Calculated properties

Q: What does r²SCAN give for strontium metaborate (Pbcn)?
A: The O a-axis RMS displacement at 298 K is 0.081 Å, the root mean square displacement (RMSD) of O along the crystallographic b axis at 298 K is 0.080 Å and the u_rms,∥c(O, 298 K) is 0.152 Å.

Task: estimate the r²SCAN result for SrPdAs (P6_3/mmc).
Answer: u_rms,∥c(Sr, 298 K) 0.098 Å, Sr RMS displacement ⊥ c at 298 K 0.104 Å, u_rms,∥c(Pd, 298 K) 0.112 Å, Pd RMS displacement ⊥ c at 298 K 0.099 Å, u_rms,∥c(As, 298 K) 0.127 Å and As RMS displacement ⊥ c at 298 K 0.093 Å

Task: estimate the r²SCAN result for BaCr4S7 (P2_1/c).
Answer: S a-axis RMS displacement at 298 K 0.101 Å, root mean square displacement (RMSD) of S along the crystallographic b axis at 298 K 0.085 Å and u_rms,∥c(S, 298 K) 0.083 Å

Q: What does r²SCAN give for CuMnGeS4 (Imma)?
A: The Ge a-axis RMS displacement at 298 K is 0.100 Å, the root mean square displacement (RMSD) of Ge along the crystallographic b axis at 298 K is 0.090 Å, the u_rms,∥c(Ge, 298 K) is 0.086 Å, the S a-axis RMS displacement at 298 K is 0.096 Å, the root mean square displacement (RMSD) of S along the crystallographic b axis at 298 K is 0.089 Å and the u_rms,∥c(S, 298 K) is 0.089 Å.

Q: What does r²SCAN give for CaNbF7 (P2_1/m)?
A: The Ca a-axis RMS displacement at 298 K is 0.112 Å, the root mean square displacement (RMSD) of Ca along the crystallographic b axis at 298 K is 0.113 Å, the u_rms,∥c(Ca, 298 K) is 0.099 Å, the Nb a-axis RMS displacement at 298 K is 0.081 Å, the root mean square displacement (RMSD) of Nb along the crystallographic b axis at 298 K is 0.092 Å and the u_rms,∥c(Nb, 298 K) is 0.081 Å.

Task: estimate the r²SCAN result for Ca3Ta2O8 (Cmce).
Answer: Ca a-axis RMS displacement at 298 K 0.077 Å, root mean square displacement (RMSD) of Ca along the crystallographic b axis at 298 K 0.094 Å, u_rms,∥c(Ca, 298 K) 0.086 Å, Ta a-axis RMS displacement at 298 K 0.079 Å, root mean square displacement (RMSD) of Ta along the crystallographic b axis at 298 K 0.069 Å and u_rms,∥c(Ta, 298 K) 0.072 Å

Q: What does r²SCAN give for Ba2AuN2 (C2/c)?
A: The Ba a-axis RMS displacement at 298 K is 0.118 Å, the root mean square displacement (RMSD) of Ba along the crystallographic b axis at 298 K is 0.120 Å, the u_rms,∥c(Ba, 298 K) is 0.125 Å, the Au a-axis RMS displacement at 298 K is 0.131 Å, the root mean square displacement (RMSD) of Au along the crystallographic b axis at 298 K is 0.168 Å and the u_rms,∥c(Au, 298 K) is 0.208 Å.

Q: What does r²SCAN give for CaSn2O5 (Cmcm)?
A: The Ca a-axis RMS displacement at 298 K is 0.086 Å, the root mean square displacement (RMSD) of Ca along the crystallographic b axis at 298 K is 0.075 Å, the u_rms,∥c(Ca, 298 K) is 0.065 Å, the Sn a-axis RMS displacement at 298 K is 0.067 Å, the root mean square displacement (RMSD) of Sn along the crystallographic b axis at 298 K is 0.064 Å and the u_rms,∥c(Sn, 298 K) is 0.062 Å.

Q: What does r²SCAN give for Na3Mg2P5O16 (P2/c)?
A: The P a-axis RMS displacement at 298 K is 0.077 Å, the root mean square displacement (RMSD) of P along the crystallographic b axis at 298 K is 0.079 Å, the u_rms,∥c(P, 298 K) is 0.078 Å, the O a-axis RMS displacement at 298 K is 0.104 Å, the root mean square displacement (RMSD) of O along the crystallographic b axis at 298 K is 0.107 Å and the u_rms,∥c(O, 298 K) is 0.101 Å.

Q: What does r2SCAN+rVV10 give for Cs5GeAs3 (Pnma)?
A: The Cs a-axis RMS displacement at 298 K is 0.179 Å, the root mean square displacement (RMSD) of Cs along the crystallographic b axis at 298 K is 0.164 Å, the u_rms,∥c(Cs, 298 K) is 0.187 Å, the Ge a-axis RMS displacement at 298 K is 0.126 Å, the root mean square displacement (RMSD) of Ge along the crystallographic b axis at 298 K is 0.123 Å and the u_rms,∥c(Ge, 298 K) is 0.136 Å.

Q: What does r²SCAN give for Ca2SnIrO6 (P2_1/c)?
A: The Ir a-axis RMS displacement at 298 K is 0.052 Å, the root mean square displacement (RMSD) of Ir along the crystallographic b axis at 298 K is 0.049 Å, the u_rms,∥c(Ir, 298 K) is 0.051 Å, the O a-axis RMS displacement at 298 K is 0.080 Å, the root mean square displacement (RMSD) of O along the crystallographic b axis at 298 K is 0.080 Å and the u_rms,∥c(O, 298 K) is 0.083 Å.

Q: What does r²SCAN give for CaPd3In2 (P6_3/mmc)?
A: The u_rms,∥c(Ca, 298 K) is 0.091 Å, the Ca RMS displacement ⊥ c at 298 K is 0.100 Å, the u_rms,∥c(Pd, 298 K) is 0.110 Å, the Pd RMS displacement ⊥ c at 298 K is 0.092 Å, the u_rms,∥c(In, 298 K) is 0.107 Å and the In RMS displacement ⊥ c at 298 K is 0.085 Å.

Q: What does r²SCAN give for Sr4CaF10 (I4/m)?
A: The u_rms,∥c(Sr, 298 K) is 0.081 Å, the Sr RMS displacement ⊥ c at 298 K is 0.081 Å, the u_rms,∥c(Ca, 298 K) is 0.085 Å, the Ca RMS displacement ⊥ c at 298 K is 0.086 Å, the u_rms,∥c(F, 298 K) is 0.100 Å and the F RMS displacement ⊥ c at 298 K is 0.100 Å.

Q: What does r2SCAN+U give for CeB2O4Cl (P-1)?
A: The O a-axis RMS displacement at 298 K is 0.079 Å, the root mean square displacement (RMSD) of O along the crystallographic b axis at 298 K is 0.076 Å, the u_rms,∥c(O, 298 K) is 0.127 Å, the Cl a-axis RMS displacement at 298 K is 0.146 Å, the root mean square displacement (RMSD) of Cl along the crystallographic b axis at 298 K is 0.109 Å and the u_rms,∥c(Cl, 298 K) is 0.099 Å.

Q: What does r²SCAN give for Ca2Sb2O7 (Imma)?
A: The O a-axis RMS displacement at 298 K is 0.077 Å, the root mean square displacement (RMSD) of O along the crystallographic b axis at 298 K is 0.091 Å and the u_rms,∥c(O, 298 K) is 0.081 Å.

Task: estimate the r2SCAN+U result for ludwigite-type Ni2GaO2(BO3).
Answer: B a-axis RMS displacement at 298 K 0.062 Å, root mean square displacement (RMSD) of B along the crystallographic b axis at 298 K 0.060 Å, u_rms,∥c(B, 298 K) 0.068 Å, O a-axis RMS displacement at 298 K 0.065 Å, root mean square displacement (RMSD) of O along the crystallographic b axis at 298 K 0.064 Å and u_rms,∥c(O, 298 K) 0.075 Å

Q: What does r²SCAN give for dicalcium ruthenate (P2_1/c)?
A: The O a-axis RMS displacement at 298 K is 0.092 Å, the root mean square displacement (RMSD) of O along the crystallographic b axis at 298 K is 0.092 Å and the u_rms,∥c(O, 298 K) is 0.099 Å.

Q: What does r²SCAN give for Fe3Ge2 (R-3m)?
A: The u_rms,∥c(Fe, 298 K) is 0.077 Å, the Fe RMS displacement ⊥ c at 298 K is 0.067 Å, the u_rms,∥c(Ge, 298 K) is 0.076 Å and the Ge RMS displacement ⊥ c at 298 K is 0.077 Å.

Q: What does r2SCAN+rVV10 give for Ag2TeCl6 (R-3)?
A: The u_rms,∥c(Ag, 298 K) is 0.348 Å, the Ag RMS displacement ⊥ c at 298 K is 0.196 Å, the u_rms,∥c(Te, 298 K) is 0.155 Å, the Te RMS displacement ⊥ c at 298 K is 0.165 Å, the u_rms,∥c(Cl, 298 K) is 0.180 Å and the Cl RMS displacement ⊥ c at 298 K is 0.203 Å.

Task: estimate the r²SCAN result for Mo3Al8 (C2/m).
Answer: Mo a-axis RMS displacement at 298 K 0.052 Å, root mean square displacement (RMSD) of Mo along the crystallographic b axis at 298 K 0.051 Å, u_rms,∥c(Mo, 298 K) 0.052 Å, Al a-axis RMS displacement at 298 K 0.072 Å, root mean square displacement (RMSD) of Al along the crystallographic b axis at 298 K 0.069 Å and u_rms,∥c(Al, 298 K) 0.069 Å

Task: estimate the r²SCAN result for nadorite (PbSbO2Cl).
Answer: Pb a-axis RMS displacement at 298 K 0.106 Å, root mean square displacement (RMSD) of Pb along the crystallographic b axis at 298 K 0.107 Å, u_rms,∥c(Pb, 298 K) 0.104 Å, Sb a-axis RMS displacement at 298 K 0.094 Å, root mean square displacement (RMSD) of Sb along the crystallographic b axis at 298 K 0.090 Å and u_rms,∥c(Sb, 298 K) 0.078 Å

Task: estimate the r2SCAN+U result for 1:2 ordered perovskite barium cobalt niobate.
Answer: u_rms,∥c(O, 298 K) 0.085 Å and O RMS displacement ⊥ c at 298 K 0.085 Å

Q: What does r²SCAN give for Tl2P2S6 (Immm)?
A: The Tl a-axis RMS displacement at 298 K is 0.245 Å, the root mean square displacement (RMSD) of Tl along the crystallographic b axis at 298 K is 0.194 Å, the u_rms,∥c(Tl, 298 K) is 0.214 Å, the P a-axis RMS displacement at 298 K is 0.143 Å, the root mean square displacement (RMSD) of P along the crystallographic b axis at 298 K is 0.147 Å and the u_rms,∥c(P, 298 K) is 0.122 Å.

Task: estimate the r2SCAN+rVV10 result for potassium tetrathiophosphate (Pnma).
Answer: S a-axis RMS displacement at 298 K 0.139 Å, root mean square displacement (RMSD) of S along the crystallographic b axis at 298 K 0.147 Å and u_rms,∥c(S, 298 K) 0.141 Å

Q: What does r²SCAN give for ZnSe2O5 (Pbcn)?
A: The O a-axis RMS displacement at 298 K is 0.112 Å, the root mean square displacement (RMSD) of O along the crystallographic b axis at 298 K is 0.102 Å and the u_rms,∥c(O, 298 K) is 0.121 Å.

Task: estimate the r²SCAN result for Bi10Mo3O24 (C2).
Answer: O a-axis RMS displacement at 298 K 0.136 Å, root mean square displacement (RMSD) of O along the crystallographic b axis at 298 K 0.132 Å and u_rms,∥c(O, 298 K) 0.138 Å

Task: estimate the r²SCAN result for Ca4BiPO (I4mm).
Answer: u_rms,∥c(Ca, 298 K) 0.108 Å, Ca RMS displacement ⊥ c at 298 K 0.113 Å, u_rms,∥c(Bi, 298 K) 0.081 Å, Bi RMS displacement ⊥ c at 298 K 0.094 Å, u_rms,∥c(P, 298 K) 0.087 Å and P RMS displacement ⊥ c at 298 K 0.103 Å

Q: What does r²SCAN give for LaCuSeS (P2_1/c)?
A: The Se a-axis RMS displacement at 298 K is 0.097 Å, the root mean square displacement (RMSD) of Se along the crystallographic b axis at 298 K is 0.087 Å, the u_rms,∥c(Se, 298 K) is 0.095 Å, the S a-axis RMS displacement at 298 K is 0.091 Å, the root mean square displacement (RMSD) of S along the crystallographic b axis at 298 K is 0.085 Å and the u_rms,∥c(S, 298 K) is 0.088 Å.

Task: estimate the r²SCAN result for MgSe2O5 (Pbcn).
Answer: Mg a-axis RMS displacement at 298 K 0.090 Å, root mean square displacement (RMSD) of Mg along the crystallographic b axis at 298 K 0.084 Å, u_rms,∥c(Mg, 298 K) 0.085 Å, Se a-axis RMS displacement at 298 K 0.077 Å, root mean square displacement (RMSD) of Se along the crystallographic b axis at 298 K 0.081 Å and u_rms,∥c(Se, 298 K) 0.090 Å

Task: estimate the r2SCAN+U result for Ba3MgMo2O9 (C2).
Answer: Ba a-axis RMS displacement at 298 K 0.075 Å, root mean square displacement (RMSD) of Ba along the crystallographic b axis at 298 K 0.076 Å, u_rms,∥c(Ba, 298 K) 0.075 Å, Mg a-axis RMS displacement at 298 K 0.075 Å, root mean square displacement (RMSD) of Mg along the crystallographic b axis at 298 K 0.071 Å and u_rms,∥c(Mg, 298 K) 0.073 Å

Q: What does r²SCAN give for La3WO6(BO3) (P63)?
A: The u_rms,∥c(La, 298 K) is 0.079 Å, the La RMS displacement ⊥ c at 298 K is 0.076 Å, the u_rms,∥c(W, 298 K) is 0.067 Å, the W RMS displacement ⊥ c at 298 K is 0.065 Å, the u_rms,∥c(B, 298 K) is 0.083 Å and the B RMS displacement ⊥ c at 298 K is 0.080 Å.

Q: What does r²SCAN give for lithium tetrachloroaluminate (P2_1/c)?
A: The Cl a-axis RMS displacement at 298 K is 0.171 Å, the root mean square displacement (RMSD) of Cl along the crystallographic b axis at 298 K is 0.205 Å and the u_rms,∥c(Cl, 298 K) is 0.187 Å.